formula; space group; theory; result
Mg4InSb; R-3m; MACE-MPA-0 (machine-learned potential); "unit cell volume (hexagonal axes) 475.0 Å³; number of formula units Z 3"
Ge1 Sb1 Sc1 Te4; R3m, rhombohedral; rev-vdW-DF2; "cell volume V (hexagonal axes) 629.3 Å³; number of formula units Z 3"
Mn2FeOF5; P-421m; r2SCAN+U; "unit-cell volume (36 atoms) 443.2 Å³; volume per atom 12.31 Å³"
Cl6 Ge1 K2; I4/m, tetragonal; r2SCAN; unit cell volume (Z = 2) 470.1 Å³
lanthanum copper indium sulfide La2CuInS5; Cmc2_1, orthorhombic; PBE; "unit cell volume 780.5 Å³; number of formula units Z 4"
Hg2SiTe4; I-42m; r2SCAN; "unit cell volume 485.5 Å³; number of atoms in the cell 14; volume per atom 34.68 Å³"
Be1 Se2 Te3 Zn4; Cm, monoclinic; PBEsol+U; "unit-cell volume 482.8 Å³; number of atoms in the cell 20"
AgGeF5; C2/c; r2SCAN; cell volume V (28 atoms) 396.8 Å³
CsLiBr2; Immm; PBEsol+D3; "unit cell volume 526.2 Å³; number of formula units Z 4"
TiRhCuPb intermetallic; F-43m, cubic; MACE-MPA-0 (machine-learned potential); "unit-cell volume (16 atoms) 265.3 Å³; volume per atom 16.58 Å³"
Na2ZnSnSe3S; Cm; PET-OMat-S (machine-learned potential); "unit cell volume 457.2 Å³; number of formula units Z 2"
In2NP; P3m1; PET-MAD-S 1.6 (machine-learned potential); cell volume V (4 atoms) 81.13 Å³
TiMoIr2Co4; Amm2; PBEsol; unit-cell volume (Z = 2) 195.7 Å³
C1 Si2 Te8 Zr1; P3m1, trigonal; rev-vdW-DF2; "volume of the unit cell 680.6 Å³; number of formula units Z 1; volume per atom 56.72 Å³"
rubidium bismuth fluoride Rb3BiF6; P-31c, trigonal; r2SCAN; volume of the conventional unit cell (Z = 2) 487.8 Å³
indium aluminum nitride In3AlN4; C2/m, monoclinic; PET-MAD-S 1.6+D3(BJ) (machine-learned potential); "unit cell volume 182.4 Å³; number of formula units Z 2"
ZrNbCu2Sn4 intermetallic; Cm, monoclinic; PET-OMAD-S (machine-learned potential); volume of the unit cell (Z = 6) 903.4 Å³
barium iridium phosphide BaIr2P2; I4/mmm, tetragonal; PBEsol; unit cell volume (10 atoms) 194.0 Å³
hafnium zirconium silicide HfZrSi2; P2_1/c, monoclinic; PET-MAD-S 1.6 (machine-learned potential); unit cell volume (16 atoms) 276.9 Å³
Ge2 S1 Sn1 Te2; Cm, monoclinic; PBE; unit-cell volume (Z = 2) 331.9 Å³
Si-III; -; CHGNet 0.3.0 (machine-learned potential); "volume of the unit cell 301.6 Å³; number of atoms in the cell 16; volume per atom 18.85 Å³"
plutonium aluminum germanide Pu2Al3Ge; R-3m, rhombohedral; r2SCAN; "unit cell volume (hexagonal axes) 355.7 Å³; number of atoms in the cell 18"
Mg3 Na2 P2 S1; P4/mmm, tetragonal; WC; "unit cell volume 150.9 Å³; number of atoms in the cell 8"
Pt9Zn2Sn intermetallic; P4/mmm, tetragonal; r2SCAN; "unit cell volume 183.4 Å³; number of formula units Z 1; volume per atom 15.28 Å³"
Mg3HgZn2O6; P3m1; r2SCAN; cell volume V (Z = 1) 151.4 Å³
magnesium silicide Mg2Si; Fm-3m, cubic; PBE; "unit cell volume 257.5 Å³; number of formula units Z 4"
TiW4 intermetallic; C2/m, monoclinic; r2SCAN; cell volume V (10 atoms) 158.6 Å³
Se1 Si1 Sn1; P4/nmm, tetragonal; PET-OMAD-S (machine-learned potential); "volume of the conventional unit cell (6 atoms) 130.2 Å³; volume per atom 21.71 Å³"
GaS; Pnnm; PET-OMAD-S (machine-learned potential); "cell volume V (8 atoms) 167.0 Å³; volume per atom 20.87 Å³"
C1 Li2 O3; P6_3/mcm, hexagonal; PET-MAD-S 1.6 (machine-learned potential); unit cell volume (Z = 2) 96.26 Å³
magnesium hafnium nitride MgHfN2; P3m1, trigonal; HSE06; "unit cell volume 49.64 Å³; number of atoms in the cell 4"
SrMgGa4 intermetallic; P6/mmm, hexagonal; PET-MAD-S 1.6 (machine-learned potential); "unit-cell volume 128.8 Å³; number of formula units Z 1"